compound & space group & functional & result \\
\hline
Gd3In5O12 & Ia-3d & HSE06 & calculated least direct gap 3.40 eV \\
Cs2ThS3 (cesium thorium sulfide) & C2/m & HSE06 & calculated least direct gap 3.87 eV; calculated band gap with spin-orbit coupling 3.61 eV; calculated least direct gap with spin-orbit coupling 3.85 eV \\
C9H18N2O2 & P-1 & HSE06 & calculated least direct gap 5.76 eV; calculated band gap with spin-orbit coupling 5.68 eV \\
K2SiSe3 & C2/m & HSE06 & calculated least direct gap 2.90 eV; calculated band gap with spin-orbit coupling 2.76 eV \\
ScInTe3 & Cmc21 & HSE06 & calculated least direct gap 1.22 eV; calculated band gap with spin-orbit coupling 0.75 eV \\
KAlMo2O8 & P-3m1 & HSE06 & calculated least direct gap 5.42 eV; calculated band gap with spin-orbit coupling 5.42 eV \\
Cs3Y2NpS6 (cesium yttrium neptunium sulfide) & C2/m & HSE06 & calculated least direct gap 1.86 eV \\
ScTiSbO6 & P2_1/c & r2SCAN+rVV10 & calculated least direct gap 3.63 eV \\
SrCaB2O5 & Pbca & HSE06 & calculated least direct gap 6.56 eV; calculated band gap with spin-orbit coupling 6.56 eV \\
BaCe(AsO4)2 & P-3 & HSE06 & calculated least direct gap 3.39 eV; calculated band gap with spin-orbit coupling 3.25 eV; calculated least direct gap with spin-orbit coupling 3.26 eV \\
Zn2HfTiN4 (zinc hafnium titanium nitride) & P3m1 & r2SCAN & calculated least direct gap 1.54 eV \\
C7H14Cl2N4O2Zn & P-1 & HSE06 & calculated least direct gap 5.79 eV; calculated band gap with spin-orbit coupling 5.76 eV \\